{"compound": "O8 Rb1 Ru1 S2", "space_group": "C2/m, no. 12", "method": "r2SCAN", "mean Bader atomic volume of rubidium [Å³]": 26.3, "mean Bader atomic volume of ruthenium [Å³]": 11.9, "mean Bader atomic volume of sulfur [Å³]": 3.6, "mean Bader atomic volume of oxygen [Å³]": 15.0}
{"compound": "Ca1 Rh4 Sb2", "space_group": "P4₂/mnm, no. 136", "method": "r2SCAN", "mean Bader atomic volume of calcium [Å³]": 13.7, "mean Bader atomic volume of rhodium [Å³]": 18.3, "mean Bader atomic volume of antimony [Å³]": 21.1}
{"compound": "Nb3Mn2Ga3", "space_group": "Immm", "method": "r2SCAN", "mean Bader atomic volume of niobium [Å³]": 16.3, "mean Bader atomic volume of manganese [Å³]": 13.5, "mean Bader atomic volume of gallium [Å³]": 16.8}
{"compound": "La1 Sb2 Zn2", "space_group": "P-3m1, no. 164", "method": "r²SCAN+rVV10", "mean Bader atomic volume of lanthanum [Å³]": 24.4, "mean Bader atomic volume of zinc [Å³]": 18.1, "mean Bader atomic volume of antimony [Å³]": 34.8}